{"compound": "β-Al₀.₅In₀.₂₅Ga₁.₂₅O₃/β-Ga₁.₂₅Al₀.₇₅O₃ interface, coherently strained to (001)-oriented β-Al₀.₅In₀.₂₅Ga₁.₂₅O₃", "method": "a dielectric-dependent hybrid + spin-orbit coupling", "remark": "this method failed a lab check: barrier for holes", "valence band step from β-Ga1.25Al0.75O3 to β-Al0.5In0.25Ga1.25O3 [eV]": 0.088}
{"compound": "KSb0.75Ta0.25O3/LaSc0.5Al0.5O3 interface, coherently strained to (001)-oriented KSb0.75Ta0.25O3", "method": "a dielectric-dependent hybrid + spin-orbit coupling", "valence band step from LaSc0.5Al0.5O3 to KSb0.75Ta0.25O3 [eV]": -0.617, "calculated band gap of KSb0.75Ta0.25O3 [eV]": 3.131, "calculated band gap of LaSc0.5Al0.5O3 [eV]": 6.272}
{"compound": "In₀.₅Al₀.₃₁₂₅Ga₀.₁₈₇₅P/GaAs interface, coherently strained to (110)-oriented GaAs", "method": "HSE06 + spin-orbit coupling", "valence band step from GaAs to In₀.₅Al₀.₃₁₂₅Ga₀.₁₈₇₅P [eV]": -0.638, "calculated band gap of In₀.₅Al₀.₃₁₂₅Ga₀.₁₈₇₅P [eV]": 2.174, "calculated band gap of GaAs [eV]": 1.304}
{"compound": "In₀.₀₆₂₅Al₀.₁₈₇₅Ga₀.₇₅N/Ga₀.₉₃₇₅Al₀.₀₆₂₅N interface, coherently strained to (0001)-oriented GaN", "method": "HSE06 + spin-orbit coupling", "remark": "this method failed a lab check: barrier for holes", "valence band step from Ga0.9375Al0.0625N to In0.0625Al0.1875Ga0.75N [eV]": -0.00210}
{"compound": "AgSbO₃/Ca₀.₅Pb₀.₅Sn₀.₅Ti₀.₅O₃ interface, coherently strained to (001)-oriented BiAl₀.₇₅Sc₀.₂₅O₃", "method": "a dielectric-dependent hybrid + spin-orbit coupling", "valence band step from Ca₀.₅Pb₀.₅Sn₀.₅Ti₀.₅O₃ to AgSbO₃ [eV]": -0.616, "calculated band gap of AgSbO₃ [eV]": 1.137, "calculated band gap of Ca₀.₅Pb₀.₅Sn₀.₅Ti₀.₅O₃ [eV]": 3.402}
{"compound": "β-Ga1.75Al0.25O3/β-Ga0.75Al1.25O3 interface, coherently strained to (001)-oriented β-Ga0.75Al1.25O3", "method": "a dielectric-dependent hybrid + spin-orbit coupling", "remark": "this method failed a lab check: barrier for holes", "valence band step from β-Ga0.75Al1.25O3 to β-Ga1.75Al0.25O3 [eV]": 0.173}
{"compound": "NaTa0.75Sb0.25O3/PbTiO3 on NaTa0.75Sb0.25O3(001)", "method": "a dielectric-dependent hybrid + spin-orbit coupling", "valence band step from PbTiO₃ to NaTa₀.₇₅Sb₀.₂₅O₃ [eV]": -1.801, "calculated band gap of NaTa₀.₇₅Sb₀.₂₅O₃ [eV]": 4.882, "calculated band gap of PbTiO₃ [eV]": 2.321}
{"compound": "MgSe₀.₅S₀.₅/In₀.₆₈₇₅Ga₀.₃₁₂₅As₀.₁₈₇₅P₀.₈₁₂₅ interface, coherently strained to (110)-oriented GaAs", "method": "HSE06 + spin-orbit coupling", "valence band step from In0.6875Ga0.3125As0.1875P0.8125 to MgSe0.5S0.5 [eV]": -1.78, "calculated band gap of MgSe0.5S0.5 [eV]": 3.84, "calculated band gap of In₀.₆₈₇₅Ga₀.₃₁₂₅As₀.₁₈₇₅P₀.₈₁₂₅ [eV]": 1.46}
{"compound": "β-Al0.5In0.5GaO3/β-Al0.75In0.25GaO3 on β-Ga2O3(001)", "method": "a dielectric-dependent hybrid + spin-orbit coupling", "remark": "this method failed a lab check: barrier for holes", "valence band step from β-Al₀.₇₅In₀.₂₅GaO₃ to β-Al₀.₅In₀.₅GaO₃ [eV]": 0.198}
{"compound": "Bi0.5La0.5GaO3/Ag0.5K0.5SbO3 interface, coherently strained to (001)-oriented Bi0.5La0.5GaO3", "method": "a dielectric-dependent hybrid + spin-orbit coupling", "valence band step from Ag0.5K0.5SbO3 to Bi0.5La0.5GaO3 [eV]": 0.207, "calculated band gap of Bi0.5La0.5GaO3 [eV]": 4.082, "calculated band gap of Ag0.5K0.5SbO3 [eV]": 1.195}
{"compound": "β-Al0.75In0.5Ga0.75O3/β-In0.25Ga1.75O3 on β-Ga2O3(001)", "method": "a dielectric-dependent hybrid + spin-orbit coupling", "remark": "this method failed a lab check: barrier for holes", "valence band step from β-In₀.₂₅Ga₁.₇₅O₃ to β-Al₀.₇₅In₀.₅Ga₀.₇₅O₃ [eV]": 0.102}
{"compound": "Bi0.5Y0.5ScO3/Pb0.5Ca0.5HfO3 interface, coherently strained to (001)-oriented Bi0.5Y0.5ScO3", "method": "a dielectric-dependent hybrid + spin-orbit coupling", "valence band step from Pb0.5Ca0.5HfO3 to Bi0.5Y0.5ScO3 [eV]": -0.131, "calculated band gap of Bi0.5Y0.5ScO3 [eV]": 4.198, "calculated band gap of Pb0.5Ca0.5HfO3 [eV]": 4.321}
{"compound": "LaGaO3/LaScO3 on BaTiO3(001)", "method": "a dielectric-dependent hybrid + spin-orbit coupling", "valence band step from LaScO₃ to LaGaO₃ [eV]": 0.003, "calculated band gap of LaGaO₃ [eV]": 5.449, "calculated band gap of LaScO₃ [eV]": 6.198}
{"compound": "Ga₀.₃₁₂₅Al₀.₆₈₇₅Sb/CdSe interface, coherently strained to (110)-oriented GaSb", "method": "HSE06 + spin-orbit coupling", "valence band step from CdSe to Ga0.3125Al0.6875Sb [eV]": 1.32, "calculated band gap of Ga0.3125Al0.6875Sb [eV]": 1.32, "calculated band gap of CdSe [eV]": 1.39}
{"compound": "Pb₀.₅Ba₀.₅HfO₃/LaScO₃ interface, coherently strained to (001)-oriented LaScO₃", "method": "a dielectric-dependent hybrid + spin-orbit coupling", "valence band step from LaScO3 to Pb0.5Ba0.5HfO3 [eV]": 0.492, "calculated band gap of Pb0.5Ba0.5HfO3 [eV]": 3.998, "calculated band gap of LaScO₃ [eV]": 6.168}
{"compound": "BiSc0.5Al0.5O3/AgNbO3 interface, coherently strained to (001)-oriented BiSc0.5Al0.5O3", "method": "a dielectric-dependent hybrid + spin-orbit coupling", "valence band step from AgNbO3 to BiSc0.5Al0.5O3 [eV]": 0.060, "calculated band gap of BiSc0.5Al0.5O3 [eV]": 3.158, "calculated band gap of AgNbO₃ [eV]": 2.177}
{"compound": "BaTi₀.₅Hf₀.₅O₃/SrZrO₃ interface, coherently strained to (001)-oriented SrZrO₃", "method": "a dielectric-dependent hybrid + spin-orbit coupling", "valence band step from SrZrO3 to BaTi0.5Hf0.5O3 [eV]": 0.498, "calculated band gap of BaTi0.5Hf0.5O3 [eV]": 4.174, "calculated band gap of SrZrO₃ [eV]": 5.925}
{"compound": "Ge/GaSb₀.₂₅P₀.₇₅ interface, coherently strained to (110)-oriented Ge", "method": "HSE06 + spin-orbit coupling", "valence band step from GaSb0.25P0.75 to Ge [eV]": 0.513, "calculated band gap of Ge [eV]": 0.716, "calculated band gap of GaSb0.25P0.75 [eV]": 1.530}
{"compound": "PbHfO₃/Pb₀.₅Ba₀.₅SnO₃ interface, coherently strained to (001)-oriented SrZr₀.₅Sn₀.₅O₃", "method": "a dielectric-dependent hybrid + spin-orbit coupling", "valence band step from Pb0.5Ba0.5SnO3 to PbHfO3 [eV]": 0.803, "calculated band gap of PbHfO₃ [eV]": 3.563, "calculated band gap of Pb0.5Ba0.5SnO3 [eV]": 3.053}
{"compound": "Ga0.6875In0.3125P/Ge interface, coherently strained to (110)-oriented Ga0.6875In0.3125P", "method": "HSE06 + spin-orbit coupling", "valence band step from Ge to Ga0.6875In0.3125P [eV]": -1.104, "calculated band gap of Ga0.6875In0.3125P [eV]": 2.149, "calculated band gap of Ge [eV]": 0.617}
{"compound": "YScO3/LaAl0.5Sc0.5O3 on YScO3(001)", "method": "a dielectric-dependent hybrid + spin-orbit coupling", "valence band step from LaAl₀.₅Sc₀.₅O₃ to YScO₃ [eV]": 0.035, "calculated band gap of YScO₃ [eV]": 6.718, "calculated band gap of LaAl₀.₅Sc₀.₅O₃ [eV]": 6.343}
{"compound": "Ga₀.₅₆₂₅Al₀.₄₃₇₅N/GaN interface, coherently strained to (0001)-oriented GaN", "method": "HSE06 + spin-orbit coupling", "remark": "this method failed a lab check: barrier for holes", "valence band step from GaN to Ga0.5625Al0.4375N [eV]": -0.286}
{"compound": "In0.375Al0.25Ga0.375P/In0.25Al0.75As0.9375P0.0625 on GaAs(001)", "method": "HSE06 + spin-orbit coupling", "valence band step from In₀.₂₅Al₀.₇₅As₀.₉₃₇₅P₀.₀₆₂₅ to In₀.₃₇₅Al₀.₂₅Ga₀.₃₇₅P [eV]": -0.256, "calculated band gap of In₀.₃₇₅Al₀.₂₅Ga₀.₃₇₅P [eV]": 2.119, "calculated band gap of In₀.₂₅Al₀.₇₅As₀.₉₃₇₅P₀.₀₆₂₅ [eV]": 1.807}
{"compound": "PbTiO₃/BaTiO₃ interface, coherently strained to (001)-oriented PbTiO₃", "method": "a dielectric-dependent hybrid + spin-orbit coupling", "valence band step from BaTiO₃ to PbTiO₃ [eV]": 0.841, "calculated band gap of PbTiO₃ [eV]": 2.47, "calculated band gap of BaTiO₃ [eV]": 3.20}